Calculated properties

According to LDA, Ga<sub>2</sub>SeS (No. 156) has a unit cell volume of 176.9 Å³ and a number of formula units Z of 2. At the MACE-MPA-0 (machine-learned potential) level, α-quartz-type boron phosphate shows a unit cell volume (Z = 3) of 180.7 Å³. According to r2SCAN, Sr<sub>2</sub>InOsO<sub>6</sub> (No. 14) has a unit cell volume (20 atoms) of 262.8 Å³ and a volume per atom of 13.14 Å³. At the PBEsol level, Ag<sub>4</sub>LiF<sub>5</sub> (No. 166) shows a unit cell volume (hexagonal axes, Z = 3) of 373.4 Å³. At the r2SCAN level, TiZr<sub>2</sub>N (No. 71) shows a unit cell volume of 135.4 Å³ and a number of formula units Z of 2. According to HSE06, ZnAl2O4 (R3m) has a unit cell volume (hexagonal axes, 168 atoms) of 1588 Å³. At the SOGGA11 level, VNb<sub>6</sub>In (No. 200) shows a unit cell volume of 144.7 Å³, a number of formula units Z of 1 and a volume per atom of 18.08 Å³. According to rMS-RPBEl, Ti5In3 (Cmmm) has a unit cell volume of 299.7 Å³ and a number of formula units Z of 2. At the r2SCAN level, MnCo<sub>3</sub>B<sub>2</sub> (No. 42) shows a unit cell volume of 212.9 Å³ and a number of atoms in the cell of 24. According to r2SCAN, NiAl<sub>3</sub>Ge<sub>3</sub> (No. 166) has a unit cell volume (hexagonal axes) of 800.5 Å³ and a number of formula units Z of 6. At the PET-OMat-S (machine-learned potential) level, AlBAs<sub>2</sub> (No. 31) shows a unit cell volume of 147.2 Å³ and a number of formula units Z of 2. At the r²SCAN0 level, MgY<sub>2</sub>HfO<sub>6</sub> (No. 146) shows a unit cell volume (hexagonal axes) of 376.2 Å³ and a number of formula units Z of 3. At the PBE level, Cd6SSe2Te3 (C2) shows a unit cell volume (Z = 2) of 630.6 Å³. At the PBE level, RuNiGe<sub>2</sub> (No. 4) shows a unit cell volume (8 atoms) of 110.3 Å³. At the r2SCAN level, Ca<sub>3</sub>Rh<sub>2</sub>Be<sub>2</sub>Si<sub>4</sub> (No. 71) shows a unit cell volume of 389.2 Å³ and a number of atoms in the cell of 22. At the PBEsol level, CuPt5O8 (P-4m2) shows a unit cell volume (14 atoms) of 169.1 Å³. According to PBE, HfTiW4 (F-43m) has a unit cell volume of 430.4 Å³, a number of formula units Z of 4 and a volume per atom of 17.93 Å³. At the r²SCAN+U level, CuGaF<sub>5</sub> (No. 71) shows a unit cell volume of 171.6 Å³ and a number of atoms in the cell of 14. At the PBEsol level, cubic vanadium monoxide (remark: not the ground state; doubtful) shows a unit cell volume of 70.48 Å³ and a number of formula units Z of 4. At the PET-OMat-S (machine-learned potential) level, Fe<sub>4</sub>PdNi<sub>7</sub> (No. 65) shows a unit cell volume of 275.8 Å³, a number of formula units Z of 2 and a volume per atom of 11.49 Å³. According to MACE-MPA-0+D3(BJ) (machine-learned potential), ScAlN2 (P3m1) has a unit cell volume of 48.60 Å³ and a number of formula units Z of 1. At the PET-MAD-S 1.6 (machine-learned potential) level, ZrSnGe<sub>2</sub>O<sub>8</sub> (No. 44) shows a unit cell volume (Z = 2) of 262.1 Å³. According to r2SCAN, Ca<sub>3</sub>IrO<sub>5</sub> (No. 62) has a unit cell volume (Z = 4) of 479.5 Å³ and a volume per atom of 13.32 Å³. At the r2SCAN level, tetragonal PTO (No. 99) shows a unit cell volume of 65.39 Å³ and a number of formula units Z of 1. According to r²SCAN+rVV10, MgZn<sub>2</sub>O<sub>3</sub> (No. 71) has a unit cell volume of 114.0 Å³ and a number of atoms in the cell of 12. At the r2SCAN level, Ag<sub>2</sub>SnS<sub>2</sub>Te (No. 36) shows a unit cell volume of 653.4 Å³ and a number of atoms in the cell of 24. According to HSE06+D3, wurtzite gallium(III) arsenide (No. 186) has a unit cell volume of 88.24 Å³ and a number of formula units Z of 2. According to PET-OMat-S (machine-learned potential), fcc scandium dihydride has a unit cell volume of 109.3 Å³ and a number of formula units Z of 4. At the PBE level, Ba<sub>2</sub>Pt<sub>2</sub>Ge (No. 43) shows a unit cell volume of 1062 Å³ and a number of atoms in the cell of 40. According to PBEsol, barium pernitride (No. 15) has a unit cell volume of 212.8 Å³ and a number of atoms in the cell of 12. At the r2SCAN level, Y3Mn2Si3 (Cmcm) shows a unit cell volume of 633.9 Å³ and a number of atoms in the cell of 32. According to r2SCAN, KNaIrF<sub>6</sub> (No. 149) has a unit cell volume (Z = 1) of 152.8 Å³ and a volume per atom of 16.98 Å³.